{"formula": "RbLiS", "sg": "P4/nmm", "case": "holes", "xc": "r2SCAN + SOC", "Seebeck coefficient at 300 K (doping 1e+18 per cm³) [μV/K]": 608, "Seebeck coefficient at 300 K (doping 1e+19 per cm³) [μV/K]": 412, "Seebeck coefficient at 300 K (doping 1e+20 per cm³) [μV/K]": 235, "Seebeck coefficient at 300 K (doping 1e+21 per cm³) [μV/K]": 108}